{"compound": "hexagonal BaCuIn", "space_group": "P-6m2", "method": "r²SCAN", "N(E) within ~0.2 eV of EF [states/eV per atom]": 0.693, "mean Fermi velocity ⟨vF⟩ [10⁵ m/s]": 5.303, "ħω_p (directional average) [eV]": 4.630, "basal-plane Drude plasma energy ħω_p [eV]": 4.746, "c-axis unscreened plasma energy [eV]": 4.388, "direction-averaged resistivity scaling figure of merit (ρ0λ) [10⁻¹⁶ Ω m²]": 15.08}
{"compound": "trigonal Cu2Al3", "space_group": "P-3m1", "method": "LDA", "N(E) within ~0.2 eV of EF [states/eV per atom]": 0.257}
{"compound": "Ca3AlO", "space_group": "Pm-3m", "method": "LDA", "N(E) within ~0.2 eV of EF [states/eV per atom]": 0.742}
{"compound": "AuAg5", "space_group": "P-62m", "system": "(10-10) surface, 12.9 Å film", "method": "GAM", "N(E) within ~0.2 eV of EF [states/eV per atom]": 0.261}